Calculated properties

We ran LDA+SOC on Fr$_{2}$NaGaF$_{6}$ (space group #225) (on the lattice of Fr2NaInF6) and found that its lowest optical phonon at the zone centre (negative if imaginary) is 60.81 cm⁻¹.
We ran PBEsol on YAl3N4 (space group I-42m) and found that its lowest optical phonon at the zone centre (negative if imaginary) is 233.6 cm⁻¹, its mean electronic relative permittivity is 5.677, its long-wavelength refractive index (mean over directions) is 2.383 and its birefringence (extraordinary less ordinary index) is 0.018.
We ran PBEsol on Nb5Ge (space group Cmmm) and found that its lowest optical phonon at the zone centre (negative if imaginary) is 84.86 cm⁻¹, its electron-phonon coupling constant λ is 0.656 and its electrons' mean free path at 300 K is 3.009 nm.
When half-Heusler TiCoSb is calculated with PBEsol, the lowest optical phonon at the zone centre (negative if imaginary) is 238.3 cm⁻¹, the mean lattice thermal conductivity at 300 K is 24.54 W/(m K) and the mean lattice thermal conductivity at 300 K with a single isotope of each element is 25.10 W/(m K). Experimentally, TiCoSb (F-43m) has a thermal conductivity of 24 W/(m K) (half-Heusler, 298 K).
We ran PET-MAD-S 1.6 (machine-learned potential) on MgZr2Au (space group P4mm) and found that its lowest optical phonon at the zone centre (negative if imaginary) is 84.78 cm⁻¹.
We ran LDA on In$_{2}$GeF$_{4}$ (space group #139) and found that its lowest optical phonon at the zone centre (negative if imaginary) is -52.16 cm⁻¹.
We ran optB88-vdW on 1T-PtS$_{2}$ (-3% biaxial strain in the (10-10) plane) and found that its lowest optical phonon at the zone centre (negative if imaginary) is 286.1 cm⁻¹.
When B5Bi2As2Sb (space group R3m) (+2% biaxial strain in the (0001) plane) is calculated with MACE-MPA-0 (machine-learned potential), the lowest optical phonon at the zone centre (negative if imaginary) is 42.27 cm⁻¹.
When PbSe2 (space group I4/mcm) (+1.5% uniaxial strain along [100], other dimensions held) is calculated with optB88-vdW, the lowest optical phonon at the zone centre (negative if imaginary) is -26.06 cm⁻¹.
We ran PBEsol on Sn$_{3}$SiGe$_{4}$ (space group #38) (+1% biaxial strain in the (100) plane) and found that its lowest optical phonon at the zone centre (negative if imaginary) is 40.53 cm⁻¹.
When Li$_{5}$AgS$_{4}$ (space group #12) is calculated with SevenNet-l3i5 (machine-learned potential), the lowest optical phonon at the zone centre (negative if imaginary) is 71.36 cm⁻¹.
When Cr2AlB (space group P63/mmc) (+1.6% uniaxial strain along [11-20]) is calculated with HSE06, the lowest optical phonon at the zone centre (negative if imaginary) is 139.5 cm⁻¹.
When MgHg$_{2}$Zn$_{3}$S$_{6}$ (space group #156) (at 1.5 GPa) is calculated with PBEsol, the lowest optical phonon at the zone centre (negative if imaginary) is 19.76 cm⁻¹.
We ran PBEsol on Mg$_{2}$CuSn (space group #123) and found that its lowest optical phonon at the zone centre (negative if imaginary) is 73.85 cm⁻¹, its resistivity from phonons at 300 K (in the basal plane) is 7.097 μΩ cm, its resistivity from phonons at 300 K (along c) is 9.237 μΩ cm, its electron-phonon coupling constant λ is 0.479 and its electrons' mean free path at 300 K is 11.45 nm.
When AuO2F6 (space group P-1) (at 3 GPa) is calculated with r²SCAN+D3(BJ), the lowest optical phonon at the zone centre (negative if imaginary) is 119.9 cm⁻¹.
We ran PBEsol on ZnGa$_{2}$SnN$_{4}$ (space group #121) and found that its lowest optical phonon at the zone centre (negative if imaginary) is 159.5 cm⁻¹.
When Zr2MnFeRu4 (space group I4/mmm) is calculated with PET-OMat-S (machine-learned potential), the lowest optical phonon at the zone centre (negative if imaginary) is 88.89 cm⁻¹.
We ran r²SCAN on Ca$_{2}$SnTe$_{3}$ (space group #71) (+1% uniaxial strain along [010]) and found that its lowest optical phonon at the zone centre (negative if imaginary) is -33.37 cm⁻¹, its mean electronic relative permittivity is 10.52 and its long-wavelength refractive index (mean over directions) is 3.243.
We ran HSE06 on B20 NiSi (space group P213) (+1.2% uniaxial strain along [001]) and found that its lowest optical phonon at the zone centre (negative if imaginary) is 86.93 cm⁻¹.
When Fe$_{5}$NiGa$_{2}$ (space group #139) (-3% biaxial strain in the (100) plane) is calculated with HSE06, the lowest optical phonon at the zone centre (negative if imaginary) is 76.55 cm⁻¹.
We ran HSE06+D3(BJ) on Sn3S5Se (space group P31m) (-1.5% biaxial strain in the (0001) plane) and found that its lowest optical phonon at the zone centre (negative if imaginary) is 67.47 cm⁻¹.
We ran PET-OMat-S (machine-learned potential) on Hf$_{2}$VAu (space group #123) and found that its lowest optical phonon at the zone centre (negative if imaginary) is 87.62 cm⁻¹.
We ran r²SCAN on In4Al2NSbAs4 (space group Pm) (+1.5% uniaxial strain along [100]) and found that its lowest optical phonon at the zone centre (negative if imaginary) is 37.05 cm⁻¹.
When KBa$_{2}$InBr$_{6}$ (space group #146) is calculated with MACE-MPA-0 (machine-learned potential), the lowest optical phonon at the zone centre (negative if imaginary) is 35.05 cm⁻¹.
We ran r²SCAN on Ti3AlC (space group Pm-3m) (+2.4% biaxial strain in the (001) plane) and found that its lowest optical phonon at the zone centre (negative if imaginary) is 206.1 cm⁻¹.
We ran PBEsol on BaLi$_{4}$As$_{2}$ (space group #166) and found that its lowest optical phonon at the zone centre (negative if imaginary) is 77.38 cm⁻¹.
When MgTlO6I (space group P312) (at 4 GPa) is calculated with HSE06, the lowest optical phonon at the zone centre (negative if imaginary) is 103.5 cm⁻¹.
We ran LDA on Y$_{2}$ZnIn (space group #225) (+1.5% biaxial strain in the (110) plane) and found that its lowest optical phonon at the zone centre (negative if imaginary) is 94.01 cm⁻¹.
When RbMgAs (space group #129) is calculated with PET-OMat-S (machine-learned potential), the lowest optical phonon at the zone centre (negative if imaginary) is 67.04 cm⁻¹, the mean lattice thermal conductivity at 300 K is 2.291 W/(m K), the lattice thermal conductivity across the c axis at 300 K is 2.989 W/(m K), the lattice thermal conductivity along the c axis at 300 K is 0.896 W/(m K) and the mean lattice thermal conductivity at 300 K with a single isotope of each element is 2.323 W/(m K).
When NbWTiC$_{3}$ (space group #156) is calculated with HSE06, the lowest optical phonon at the zone centre (negative if imaginary) is 89.05 cm⁻¹.
We ran PBEsol on HfGaS (space group #129) and found that its lowest optical phonon at the zone centre (negative if imaginary) is 89.34 cm⁻¹, its resistivity from phonons at 300 K (in the basal plane) is 16.13 μΩ cm, its resistivity from phonons at 300 K (along c) is 172.3 μΩ cm, its electron-phonon coupling constant λ is 0.455 and its electrons' mean free path at 300 K is 7.661 nm.
When CoRh2In (space group Fm-3m) is calculated with r²SCAN, the lowest optical phonon at the zone centre (negative if imaginary) is 161.3 cm⁻¹.